DFT results

r2SCAN meta-GGA run on Y5Ni2Te [I4/mcm] finished: shear modulus = 22.7 GPa, Young's modulus = 60.9 GPa, Poisson ratio = 0.34, density = 5.84 g/cm³, hydrostatic bulk modulus = 63.9 GPa, universal anisotropy index = 0.96